First-principles data

DFT (r2SCAN) run on rhombohedral S6 Se1 Sn7 (R-3), +1.5% (11-20) biaxial strain finished: energy relative to the unstrained cell = 2.931 meV/atom, mean in-plane stress, positive in tension = 1.241 GPa
DFT (r2SCAN) run on AlIn3Si2S2 (C2) finished: formation energy = -0.3 eV per atom
PBEsol+DMFT run on rhombohedral Ga1 Mg2 O8 Ti3 (R-3m), in the unit cell of Mg₂Al₃GaO₈ finished: largest lasting moment of a d shell in the paramagnet = 0.368 μB, largest instantaneous moment of a d shell = 1.352 μB, mass enhancement of the quasiparticles = 1.677
hybrid DFT (HSE06) run on Cu2CdSnSe3S (Cm), Li on Cd's site finished: transition level above valence band (0/-1) = 0.04 eV, transition level below conduction band (0/-1) = 0.70 eV
r2SCAN+rVV10 run on triclinic Au1 F12 Sb2 (P-1) finished: energy above hull = 0.0 meV/atom, cohesive energy = 3.51 eV/atom, density = 5.32 g/cm³, formation energy with spin-orbit coupling = -2.168 eV/atom
DFT (r2SCAN) run on orthorhombic Cu1 O6 Pd1 V1 (P2₁2₁2) finished: largest atomic moment = 0.87 μB, magnetisation = 0.00 T, size of the spin polarisation at Fermi level = 0.00 %, lead of parallel spins over the best other order = -80.5 meV per magnetic atom
DFT (r2SCAN) run on cubic Mg1 Pd1 Pt1 Sc1 (F-43m) finished: mean Bader basin volume (Sc) = 10.1 Å³, mean Bader basin volume (Mg) = 5.5 Å³, mean Bader basin volume (Pd) = 23.0 Å³, mean Bader basin volume (Pt) = 28.2 Å³
DFT (r2SCAN) run on BaVN3 (P21/m) finished: absorption of a small sphere in water (400 to 700 nm) = 13 μm²/μm³, absorption of a small sphere in water (700 to 1350 nm) = 3.3 μm²/μm³
DFT (r2SCAN) run on (101)-oriented orthorhombic B1 Ni3 surface (Pnma), without spin polarization finished: surface energy = 2.5 J/m²
r2SCAN+SOC run on Ga5O7(OH) (P63mc), electrons finished: Seebeck coefficient at 300 K (doping 1e+18 per cm³) = -328 μV/K, Seebeck coefficient at 300 K (doping 1e+19 per cm³) = -147 μV/K, Seebeck coefficient at 300 K (doping 1e+20 per cm³) = -39 μV/K
DFT (r2SCAN) run on tetragonal Hf1 O6 W2 (P4₂/mnm) finished: net magnetic moment = 0.0 μB per atom
DFT (r2SCAN) run on monoclinic Ga2 La4 N1 (C2/m) finished: calculated band gap = 0.0 eV
DFT (r2SCAN) run on tetragonal Ge1 Mo1 O6 Sn1 (P4₂nm) finished: highest phonon frequency = 782 cm-1, mean phonon frequency = 395 cm-1, Debye temperature of the mean phonon frequency = 757 K, widest phonon gap = 0 cm-1, zero point energy = 73.4 meV/atom, isochoric specific heat at 298 K = 0.428 J/(g K)
DFT (r2SCAN) run on Co3Ni7 (C2/m), (010) surface, ending in Co3Ni7 over Co3Ni7 finished: moment within spheres of topmost atoms (Co) = 2.14 μB, moment within spheres of topmost atoms (Ni) = 0.85 μB
r2SCAN+SOC run on K2PdC2 (P-3m1), electrons finished: Seebeck coefficient at 300 K (doping 1e+18 per cm³) = -495 μV/K, Seebeck coefficient at 300 K (doping 1e+19 per cm³) = -300 μV/K, Seebeck coefficient at 300 K (doping 1e+20 per cm³) = -126 μV/K, Seebeck coefficient at 300 K (doping 1e+21 per cm³) = -34 μV/K
r2SCAN+U+rVV10 run on orthorhombic F2 Se1 W1 (Cmcm) finished: density = 6.53 g/cm³, energy above competing phases = 186 meV/atom
hybrid DFT (HSE06) run on Ag2AuF3 (C2/m) finished: sizes of the largest moments within atomic spheres (Ag) = 0.45 μB, sizes of the largest moments within atomic spheres (F) = 0.13 μB
r2SCANh run on half-Heusler LiMgP (F-43m) finished: formation energy = -0.9 eV per atom
r2SCAN+rVV10 shifted to the HSE06 gap run on monoclinic Hg1 Mg2 Se3 (Cc) finished: refractive index at 589 nm (along b) = 2.59, refractive index at 589 nm (at 10° from a) = 2.60, refractive index at 589 nm (at 30° from c) = 2.66
DFT (r2SCAN) run on LuAuSi (P-6m2) finished: permittivity at 633 nm (ε1) = 4.5, permittivity at 633 nm (ε2) = 22
BEEF-vdW run on ZrV2Te4 (C2/m) finished: density of states within about 0.2 eV of the Fermi level = 0.840 states/eV per atom, largest spin moment on one atom = 1.849 μB
DFT (r2SCAN) run on hexagonal Co2 In3 Ti3 (P-62m) finished: calculated band gap = 0.0 eV
DFT (r2SCAN) run on tetragonal Cr1 Li7 N4 (P4₂/nmc) finished: nearest neighbours (Cr–N) = 1.81 Å, nearest neighbours (Li–N) = 2.03 Å
DFT (r2SCAN) run on Mg2Ni2RhZn5 (P4/mbm) finished: mean Bader basin volume (Mg) = 5.9 Å³, mean Bader basin volume (Ni) = 16.2 Å³, mean Bader basin volume (Rh) = 20.4 Å³, mean Bader basin volume (Zn) = 15.3 Å³